formula; symmetry; system; observed; functional; remark; surface ionization energy [eV]
(001)-oriented ThCrS₃ surface; #62; terminated by Th over 2 S, from the bulk band edges; -; HSE06; -; 4.63
(010)-oriented MnGe₂F₆ surface; #14; terminated by Ge over F, F and F, from the bulk band edges; -; r2SCAN+U; -; 6.47
(010)-oriented Mo₂Cu₃O₉ surface; #2; terminated by O over O and Mo, from the bulk band edges; -; r2SCAN; -; 7.95
(010)-oriented NbTaO₅ surface; #11; t_film = 3.8 Å; -; HSE06@PBE; -; 7.95
(001)-oriented Ge₄Se₃S surface; #2; terminated by Ge over Ge and 2 Se, from the bulk band edges; -; r2SCAN+rVV10; -; 4.89
(010)-oriented YSeO₃F surface; #11; t_film = 10.5 Å; -; r2SCAN+D3(BJ)-ATM; -; 6.88
(0001)-oriented GaSiPN₄ surface; #148; -; -; r2SCAN; -; 6.02
(310)-oriented skutterudite iridium triphosphide surface; -; terminated by P (out of 3 P) over 2 Ir, from the bulk band edges; -; HSE06; -; 4.46
(201)-oriented ZnMg₃O₄ surface; #65; terminated by ZnMg3O4 over ZnMg3O4, from the bulk band edges; -; HSE06; -; 6.07
(010)-oriented TaMgLaSrO₆ surface; #7; terminated by 2 O over SrMgTaO, from the bulk band edges; -; r2SCAN; -; 6.69
Y3Ga5O12; Ia-3d; (100) surface, ending in half a plane of YGa over 2 O, from the bulk band edges; -; HSE06; -; 7.50
CuGeSbTe; P-421m; (001) surface; -; r2SCAN+rVV10; -; 5.01
ferrous telluride (FeTe); #67; (001) facet; -; r2SCAN+rVV10; -; 4.58
(001)-oriented In₁₆PdGe₇S₃₂ surface; #12; -; -; r2SCAN; -; 5.32
(010)-oriented Zn₃MgS₄ surface; #6; terminated by MgZnS₂ over Zn₂S₂, from the bulk band edges; -; r2SCAN; -; 6.14
(101)-oriented ZnAu₂At₄ surface; #121; t_film = 17.1 Å; -; r2SCAN; -; 5.18
(001)-oriented HfIn₂Cl₂Br₄ surface; #12; t_film = 11.9 Å; -; r2SCAN; -; 6.64
(001)-oriented MoSc₂O₆ surface; #136; t_film = 4.6 Å; -; HISS; -; 5.77
wurtzite ZnSe; P63mc; (11-20) surface, ending in ZnSe over ZnSe, from the bulk band edges; ZnSe (phase not stated): surface ionisation energy = 6.82 eV (photothreshold); HSE06; -; 6.24
potassium hexabromostannate(IV) (K₂SnBr₆); #128; (100) facet, terminated by a half-occupied layer of Br over a half-occupied layer of Br and K₂SnBr₂, from the bulk band edges; -; r2SCAN+rVV10; -; 7.15
(100)-oriented HfMgF₆ surface; #225; terminated by a half-occupied layer of F over MgHfF₄, from the bulk band edges; -; r2SCAN; -; 10.79
(110)-oriented GaY₃O₆ surface; #36; -; -; r2SCAN+rVV10; -; 5.63
K5CuO2(O2); P212121; (100) surface; -; r2SCAN+U; -; 2.16
(112̄0)-oriented AlB₃N₄ surface; #160; t_film = 4.0 Å; -; WC; -; 5.33
calcium metaphosphate (CaP₂O₆); #14; (011) facet, terminated by O over O (out of CaO), Ca, Ca (out of CaO), PO₃, 2 O, P and 3 O, from the bulk band edges; -; r2SCAN; -; 7.94
(110)-oriented NiSi₆₄ surface; #215; terminated by NiSi₁₆ over 16 Si, from the bulk band edges; -; r2SCAN; -; 5.00
(001)-oriented Ca₂PN₃ surface; #64; t_film = 11.2 Å; -; AM05; -; 3.74
Rb2PtAs2; Cmcm; (110) surface, ending in Rb over As and Rb, from the bulk band edges; -; HSE06; The ionisation energy lies outside the usual range, so it may be wrong; 1.97
Pb2MgTeO6; Fm-3m; (111) surface, ending in half a plane of Mg over PbO3, from the bulk band edges; -; HSE06; -; 5.90
(100)-oriented BiAlSr₂O₆ surface; #87; t_film = 5.6 Å; -; PBEsol; -; 5.23
Cu2HgGeSeS3; Cm; (11-1) surface, ending in half a plane of Hg over S and Cu, from the bulk band edges; -; HSE06; -; 5.55
(001)-oriented NiAg₂Ba₂O₂Se₂ surface; #139; terminated by a half-occupied layer of Se over Ba, from the bulk band edges; -; r2SCAN; -; 4.85